strained cells' levels (r²SCAN, without spin-orbit coupling) gives In3LaS6 (No. 11) a deformation potential constant E1 for electrons of 5.1 eV.